monoclinic PdNi4 [C2/m, no. 12] by BEEF-vdW (remark: another spin order may be lower) → net magnetic moment 2.87 μB per formula unit